DFT results

* HgI<sub>3</sub>Li in C2/m: r2SCAN density 5.363 g/cm³, mean distance to the nearest neighbour 2.833 Å, lattice constant a 19.07 Å, lattice constant b 4.482 Å, lattice constant c 8.726 Å, β of the conventional cell 102.4 °
* MgO<sub>6</sub>PdV<sub>2</sub> in Amm2: r2SCAN+U density 3.69 g/cm³, energy above competing phases 184 meV/atom
* AlAs<sub>8</sub>GaLi<sub>2</sub>Si<sub>4</sub> in P-4: r2SCAN density 3.95 g/cm³, energy above competing phases 17 meV/atom, cohesive energy 3.54 eV/atom
* GeSc<sub>2</sub>Te<sub>4</sub> in C2/m: r2SCAN+rVV10 density 5.42 g/cm³, energy above competing phases 52 meV/atom, cohesive energy 4.21 eV/atom
* rock-salt HfN: r2SCAN density 13.80 g/cm³, mean distance to the nearest neighbour 2.262 Å, lattice constant a 4.525 Å, shortest distance from Hf to another atom 2.262 Å [measured: density = 13.7 g/cm³ (cubic, approximate), a = 4.5 Å (NaCl type)]
* C<sub>6</sub>Si<sub>2</sub>Sn<sub>2</sub>Ti<sub>9</sub> in R-3m: r2SCAN density 5.17 g/cm³, energy above competing phases 55 meV/atom, cohesive energy 6.27 eV/atom, states at Fermi level 0.41 per eV per atom
* F<sub>6</sub>Ga<sub>2</sub>Mn in C2/c: r2SCAN+U (remark: elastically unstable) density 3.81 g/cm³
* ZrCoIr in Imma: r2SCAN density 12.2 g/cm³
* Se<sub>0.7</sub>As<sub>0.16</sub>Ge<sub>0.14</sub> glass: r2SCAN+rVV10 (remark: a learned potential made the glass) density 4.28 g/cm³
* HfO<sub>4</sub>Sn in Pm: PBEsol density 8.628 g/cm³, mean distance to the nearest neighbour 2.037 Å, lattice constant a 3.729 Å, lattice constant b 3.475 Å, lattice constant c 5.452 Å, β of the conventional cell 100.3 °
* Mn<sub>3</sub>Ti in Fm-3m: r2SCAN density 6.13 g/cm³, cohesive energy 3.62 eV/atom, states at Fermi level 0.58 per eV per atom
* Ti2Au2NiCuZn2 in P-4m2: r2SCAN density 10.60 g/cm³, mean distance to the nearest neighbour 2.649 Å, mean distance from the Au site to its 8 nearest neighbours 2.664 Å
* Cu<sub>2</sub>HgSe<sub>2</sub>SnTe<sub>2</sub> in C2: r2SCAN+rVV10 density 6.63 g/cm³, energy above competing phases 23 meV/atom, cohesive energy 3.09 eV/atom, states at Fermi level 0.01 per eV per atom
* BaGaNdO<sub>4</sub> in P2<sub>1</sub>2<sub>1</sub>2<sub>1</sub>: r2SCAN+rVV10 density 6.75 g/cm³, energy above competing phases -26 meV/atom
* Cd<sub>17</sub>InRbSe<sub>36</sub>Zn<sub>17</sub> in P1: HSEsol density 5.51 g/cm³, energy above competing phases 40 meV/atom
* Al<sub>2</sub>S<sub>2</sub>Se in Immm: HSE06 density 3.414 g/cm³, mean distance to the nearest neighbour 2.405 Å, lattice constant a 3.498 Å, lattice constant b 4.860 Å, lattice constant c 11.27 Å, mean distance from the Al site to its 6 nearest neighbours 2.457 Å
* AsO<sub>6</sub>SbSc<sub>2</sub> in R3m: r2SCAN density 4.328 g/cm³, mean distance to the nearest neighbour 1.930 Å, lattice constant a 5.808 Å, lattice constant c 15.08 Å, mean distance from the Sb site to its 3 nearest neighbours 1.997 Å
* CaFLaS<sub>2</sub> in P4/nmm: HSE06 density 3.803 g/cm³, mean distance to the nearest neighbour 2.571 Å, lattice constant a 4.025 Å, lattice constant c 14.13 Å, mean distance from the Ca site to its 4 nearest neighbours 2.370 Å
* Mg<sub>3</sub>P<sub>2</sub>Se<sub>2</sub>Sn in Pmc2<sub>1</sub>: r2SCAN density 3.34 g/cm³, energy above competing phases 8 meV/atom, cohesive energy 3.46 eV/atom
* HgLi<sub>2</sub>MgN<sub>2</sub> in R3m: r2SCAN density 6.316 g/cm³, mean distance to the nearest neighbour 2.166 Å, lattice constant a 3.573 Å, lattice constant c 19.03 Å, mean distance from the Hg site to its 10 nearest neighbours 2.530 Å
* C15 CaPt2 in Fd-3m: r2SCAN density 12.78 g/cm³, energy above competing phases -99 meV/atom, cohesive energy 5.50 eV/atom, states at Fermi level 0.68 per eV per atom
* CoIn<sub>2</sub>Ir<sub>3</sub>Ni in P3: r2SCAN density 13.27 g/cm³, energy above competing phases 120 meV/atom, cohesive energy 5.09 eV/atom, states at Fermi level 0.74 per eV per atom
* AsFe<sub>3</sub>O<sub>6</sub> in R3: r2SCAN+U density 3.43 g/cm³, energy above competing phases 218 meV/atom
* delta-Al<sub>3</sub>Pd<sub>2</sub>: r2SCAN density 6.136 g/cm³, mean distance to the nearest neighbour 2.531 Å, lattice constant a 4.219 Å, lattice constant c 5.158 Å, mean distance from the Pd site to its 11 nearest neighbours 2.686 Å [measured: density = 6.132 g/cm³ (X-ray), a = 4.227, c = 5.167 Å (δ)]